Formula  Space group  Theory  Result
tetragonal strontium lanthanum iron oxide (Sr₂LaFe₂O₇)  #139  r2SCAN+U  cell volume 305.5 Å³; number of atoms in the cell 24
monoclinic tantalum tin sulfide (TaSnS₄)  #10  PBE+D3(BJ)  cell volume (Z = 1) 128.0 Å³
rhombohedral cesium sodium mercury antimonide (Cs₂Na₂HgSb₂)  #166  PBEsol  cell volume (hexagonal axes) 913.0 Å³; number of formula units Z 3
orthorhombic zirconium titanate  #31  SevenNet-0 (machine-learned potential)  cell volume 234.9 Å³; number of atoms in the cell 12; volume per atom 19.58 Å³